At the DFT (LDA) level, Na₂Li₂TeSe (space group R3m) shows a volume of the conventional unit cell (hexagonal axes) of 428.1 Å³ and a number of formula units Z of 3. At the DFT (r2SCAN) level, Y₁₀NiCd₃ (space group P6₃/mmc) shows a volume of the conventional unit cell of 791.3 Å³ and a number of atoms in the cell of 28. According to PBE+D4, Ca2Cl3Br (space group P3m1) has a volume of the conventional unit cell of 172.3 Å³, a number of atoms in the cell of 6 and a volume per atom of 28.72 Å³. According to r2SCAN+rVV10, Sr3TaAs3O (space group Pnma) has a volume of the conventional unit cell (32 atoms) of 883.5 Å³. According to PET-OMat-S+D3(BJ) (machine-learned potential), BiSbSe3 (space group R3m) has a volume of the conventional unit cell (hexagonal axes) of 410.7 Å³, a number of formula units Z of 3 and a volume per atom of 27.38 Å³. At the hybrid DFT (HSE06) level, rutile OsO₂ shows a volume of the conventional unit cell of 64.26 Å³ and a number of formula units Z of 2. According to PET-OMat-S (machine-learned potential), SrPt2P2 (space group I4/mmm) has a volume of the conventional unit cell (Z = 2) of 185.8 Å³ and a volume per atom of 18.58 Å³. According to DFT (PBEsol), NbZrTiN₃ (space group P3m1) has a volume of the conventional unit cell (6 atoms) of 62.95 Å³. According to PET-OMat-S (machine-learned potential), HgZnO2 (space group R3m) has a volume of the conventional unit cell (hexagonal axes, 12 atoms) of 180.5 Å³. At the SevenNet-0 (machine-learned potential) level, Hg₈SSe₇ (space group P3m1) shows a volume of the conventional unit cell of 486.4 Å³ and a number of formula units Z of 1. At the DFT (r2SCAN) level, Ca₄Ta₂O₉ (space group P3̄c1) shows a volume of the conventional unit cell (Z = 2) of 403.5 Å³. At the DFT (r2SCAN) level, PbFCl-type LaOCl shows a volume of the conventional unit cell (6 atoms) of 117.5 Å³. According to DFT (r2SCAN), Ag2ZnCl4 (space group Pnma) has a volume of the conventional unit cell of 674.5 Å³ and a number of atoms in the cell of 28. According to PET-OMat-S (machine-learned potential), Sc₄AuAg₂Cd (space group R3̄m) has a volume of the conventional unit cell (hexagonal axes, 24 atoms) of 494.7 Å³ and a volume per atom of 20.61 Å³. At the DFT (r2SCAN) level, Cs2Mg2PBi (space group P4mm) shows a volume of the conventional unit cell of 201.4 Å³, a number of formula units Z of 1 and a volume per atom of 33.57 Å³. According to DFT (PBEsol), Sc₃Ni₂Zn (space group P4/mmm) has a volume of the conventional unit cell (6 atoms) of 96.53 Å³ and a volume per atom of 16.09 Å³. According to DFT (r2SCAN), orthorhombic Bi₂MoO₆ has a volume of the conventional unit cell (36 atoms) of 501.8 Å³. At the DFT (r2SCAN) level, CsAg2PaTe2S2 (space group C2/m) shows a volume of the conventional unit cell (16 atoms) of 503.4 Å³. At the r2SCAN+rVV10 level, In₇As₅Te₃ (space group R3m) shows a volume of the conventional unit cell (hexagonal axes, Z = 3) of 1369 Å³. According to MACE-MPA-0 (machine-learned potential), TiNiGe (space group Pnma) has a volume of the conventional unit cell (Z = 4) of 169.4 Å³. According to r2SCAN+U, MgNi3O4 (space group I4/mmm) has a volume of the conventional unit cell of 146.6 Å³ and a number of atoms in the cell of 16. According to PET-OMAD-S (machine-learned potential), ZrAuSn (space group P-6m2) has a volume of the conventional unit cell (6 atoms) of 120.8 Å³. According to MACE-MPA-0 (machine-learned potential), Co3Ag (space group Pm-3m) has a volume of the conventional unit cell (4 atoms) of 50.52 Å³ and a volume per atom of 12.63 Å³. At the DFT (r2SCAN) level, NiVO₄ (space group C2/m) shows a volume of the conventional unit cell (Z = 4) of 262.1 Å³ and a volume per atom of 10.92 Å³. At the r2SCAN+rVV10+SOC level, CdHg₂ZnTe₄ (space group Pmm2) shows a volume of the conventional unit cell (8 atoms) of 261.9 Å³. According to PET-MAD-S 1.6 (machine-learned potential), Cd₂Al (space group Immm) has a volume of the conventional unit cell of 119.4 Å³, a number of atoms in the cell of 6 and a volume per atom of 19.90 Å³. According to DFT (r2SCAN), CoNi₄Be₈ (space group I4/mmm) has a volume of the conventional unit cell (26 atoms) of 220.7 Å³. At the r2SCAN+rVV10 level, AgInSe2 (space group R-3m) shows a volume of the conventional unit cell (hexagonal axes) of 265.9 Å³ and a number of formula units Z of 3. According to PET-OMAD-S (machine-learned potential), ScVO4 (space group P2/c) has a volume of the conventional unit cell (Z = 2) of 120.5 Å³. According to hybrid DFT (HSE06), rhombohedral B4C (space group R-3m) has a volume of the conventional unit cell (hexagonal axes, Z = 9) of 328.5 Å³. According to DFT (r2SCAN), WAlO₄ (space group C2/m) has a volume of the conventional unit cell of 238.4 Å³, a number of formula units Z of 4 and a volume per atom of 9.935 Å³. At the DFT (r2SCAN) level, MoRh₄Pt₇ (space group P1̄) shows a volume of the conventional unit cell of 176.9 Å³, a number of atoms in the cell of 12 and a volume per atom of 14.74 Å³.